When ScZrFeSi2 (space group C2/m) is calculated with r2SCAN, the ΔHf is -0.8 eV atom⁻¹. When Sr₄Li₄Sb₃As (space group Pmn2₁, orthorhombic) is calculated with r2SCAN+rVV10, the ΔHf is -1.1 eV atom⁻¹.